Computed values

| crystal | symmetry | functional | net magnetic moment [μB/formula unit] |
|---|---|---|---|
| Al2Ti5B4 | #71 | r2SCAN | 0.00 |
| Ti2RuSi | Pmmn | r2SCAN | 0.00 |